DFT results

| formula | space group | theory | volume of the unit cell [Å³] | number of formula units Z |
|---|---|---|---|---|
| tetragonal Ag2 Cd1 Zn1 | P4/mmm, #123 | r2SCAN+rVV10 | 67.04 | 1 |